Computed values

With r2SCAN with HSE06 band edges, we obtain for Mg on Dy's site in DyOF (space group R-3m) (in the growth that favours it most) (remark: further charges may be stable) a formation energy with Fermi level at valence band top (charge 0) of 2.17 eV and a formation energy with Fermi level at valence band top (charge -1) of 3.79 eV.
With DFT (r2SCAN), we obtain for AlMg₂Sr (space group Cmcm) a resistivity times mean free path along worst axis of 32.6 ×10⁻¹⁶ Ω m².
Calculations on Ga₂VZr₆ (space group P-62m) with DFT (r2SCAN) yield a colour CIELAB (L*) of 79, a colour CIELAB (a*) of 1, a colour CIELAB (b*) of 5 and a colour CIELAB (C*) of 5.
With r2SCAN+rVV10, we obtain for the cubic ScN (100)/cubic SiC₂N₄ (100) interface, fit 2 a shortest distance across of 1.73 Å.